Calculated properties

NpNaP$_{2}$O$_{7}$ (C2, #5) by r²SCAN shifted to the HSE06 gap => n(0) 1.65, high-frequency dielectric constant 2.73, index of refraction at 589 nm 1.67, Δn(λ → ∞) 0.043, Δn at 589 nm 0.051, ν$_{d}$ 42
MoO$_{2}$Cl$_{2}$·H$_{2}$O (Pmn2$_{1}$, #31) by r²SCAN+rVV10 shifted to the HSE06 gap => n(0) 2.03, high-frequency dielectric constant 4.11, index of refraction at 589 nm 2.12, Δn(λ → ∞) 0.212, Δn at 589 nm 0.290, ν$_{d}$ 13
Sr2NiMoO6 (I4/m) by r²SCAN+U shifted to the HSE06 gap => n(0) 2.26, high-frequency dielectric constant 5.11, index of refraction at 589 nm 2.37, Δn(λ → ∞) 0.003, Δn at 589 nm 0.009, ν$_{d}$ 15
C$_{12}$H$_{14}$CoN$_{4}$O$_{6}$ (P$\bar{1}$, #2) by r²SCAN+rVV10 shifted to the HSE06 gap => n(0) 1.73, high-frequency dielectric constant 3.00, index of refraction at 589 nm 1.78, Δn(λ → ∞) 0.389, Δn at 589 nm 0.440, ν$_{d}$ 19